DFT results

- Ni2ZnSn (space group Fm-3m): r2SCAN g(E_F) 0.42 per eV per atom
- TiBeSi (space group P63/mmc), (10-12) surface: r2SCAN specific surface energy 1.97 J m-2
- Y3IrPt2Sn3 (space group P-62m), 193Ir Mössbauer spectroscopy: r2SCAN Ir Mössbauer isomer shift with respect to iridium metal 0.15 mm/s
- AlP0.125Sb0.875/InAs0.1875P0.625Sb0.1875 interface on AlP0.125Sb0.875(001): HSE06+SOC CBO (InAs0.1875P0.625Sb0.1875 − AlP0.125Sb0.875) -0.977 eV, VBO (AlP0.125Sb0.875 − InAs0.1875P0.625Sb0.1875) 0.165 eV, calculated E_g(AlP0.125Sb0.875) 1.433 eV, calculated E_g(InAs0.1875P0.625Sb0.1875) 0.622 eV
- Sc3Se3S (space group I4132): r2SCAN total magnetic moment per atom 0.00 μ_B/atom
- ZrRhPdAu (space group Pmmm), +1.6% axial strain in the [010] direction: HSE06 (remark: without LO-TO splitting) maximum zone-center phonon frequency (no LO-TO splitting) 193 cm⁻¹
- AgCuZnAlSe4 (space group I-4): r2SCAN bulk modulus K 65 GPa
- beta1-K2ThF6: r2SCAN in-plane (ab) electron effective mass 13 mₑ, conduction-band effective mass along c 3.4 mₑ
- ScPdAu (space group Cmcm): r2SCAN first-neighbor distance r(Sc–Au) 2.72 angstrom, smallest palladium–palladium separation d_min 2.78 angstrom
- Ba12InSi5 (space group Immm): r2SCAN electric field gradient (EFG) V_zz at indium nuclei 10.7 ×10²¹ V/m², asymmetry parameter η of the In EFG tensor 0.39, magnitude of the In quadrupole coupling constant 200 MHz, highest In NQR frequency 32.9 MHz
- alpha-quartz GeO2 (space group P3121), hafnium-fluorine pair (HfGe–FO): HSE06 total magnetization for charge state q = +1 0 μ_B
- Tb3FeAlS7 (space group P63): r2SCAN shifted to the HSE06 gap refractive index perpendicular to the c axis at 589 nm 2.48, n_c(589 nm) 2.52
- NaYbSe2 (space group R-3m): HSE06 largest magnitude of the magnetisation integrated over one Yb-centred atomic sphere 0.96 μ_B
- YCo3Si2 (space group Imma): r2SCAN first-neighbor distance r(Co–Si) 2.27 angstrom, first-neighbor distance r(Y–Co) 2.94 angstrom
- Heusler Ru2TiSi: MACE-MPA-0 (a learned potential that was trained on PBE), at its own relaxed structure and not DFT's cell volume per atom 13.5 Å3/atom
- SrCa(CO3)2 (space group Pmc21), holes in the valence band: r2SCAN+SOC thermopower S with 1e+18 carriers/cm³ at 300 K 740 uV/K, thermopower S with 1e+19 carriers/cm³ at 300 K 542 uV/K, thermopower S with 1e+20 carriers/cm³ at 300 K 344 uV/K, thermopower S with 1e+21 carriers/cm³ at 300 K 153 uV/K